Computed values

* Na$_{2}$CdTiO$_{4}$ (space group I$\bar{4}$): PBEsol frequency of the lowest Γ-point optical mode (negative values denote imaginary frequencies) 122.7 cm⁻¹
* SrMgPd$_{2}$Zn$_{2}$ (space group P$\bar{3}$m1): r2SCAN ⟨q$_{Bader}$⟩(Sr) 1.40 e, ⟨q$_{Bader}$⟩(Mg) 1.57 e, ⟨q$_{Bader}$⟩(Pd) -1.30 e, ⟨q$_{Bader}$⟩(Zn) -0.18 e
* CeMnNi$_{4}$ (space group F$\bar{4}$3m): r2SCAN reflectance at 450 nm 59 %, reflectance at 550 nm 60 %, reflectance at 633 nm 63 %, reflectance at 650 nm 64 %
* In0.25Ga0.75Sb/Al0.5625Ga0.4375Sb on InP0.3125Sb0.6875(001): HSE06 + SOC band offset CBM(Al$_{0.5625}$Ga$_{0.4375}$Sb) − CBM(In$_{0.25}$Ga$_{0.75}$Sb) 0.590 eV, band offset VBM(In$_{0.25}$Ga$_{0.75}$Sb) − VBM(Al$_{0.5625}$Ga$_{0.4375}$Sb) 0.211 eV, calculated E$_{g}$(In$_{0.25}$Ga$_{0.75}$Sb) 0.0990 eV, calculated E$_{g}$(Al$_{0.5625}$Ga$_{0.4375}$Sb) 0.901 eV
* Na8AuHg2 (space group C2/m): r2SCAN unscreened Drude plasma frequency ħω_p 4.20 eV, lowest bare plasma energy over all polarisations 3.98 eV, energy of the lowest-lying plasmon 7.09 eV, plasmonic figure of merit −ε′/ε″ at 633 nm 1.7, total solar absorptance of an opaque surface 26 %, visible light transmittance of a 10 nm film 50 %
* Hf$_{2}$Pt$_{2}$ZnHg (space group P$\bar{1}$): TM (remark: doubtful: the cell and its end members may not have kept one structure) mixing enthalpy with respect to Cmcm HfPtZn and Cmcm HfPtHg -6.102 meV/atom
* ThSe(100) (Fm$\bar{3}$m)/Co$_{2}$MnSn(100) (Fm$\bar{3}$m) stack: r2SCAN+rVV10 ideal work of separation 2.22 J m⁻², shortest nearest-neighbour distance across the interface 2.76 Å, contact potential difference -1.62 eV
* NbCuZn (space group P-6m2): PET-MAD-S 1.6 (machine-learned potential) (remark: without LO-TO splitting) maximum zone-center phonon frequency (no LO-TO splitting) 239 cm⁻¹